| crystal | symmetry | method | average bond length from Ga to its 14 closest atoms [angstrom] |
|---|---|---|---|
| orthorhombic ordered Mn2IrRh2PtAl0.5Ga1.5 | Fmm2 | PBEsol | 2.781 |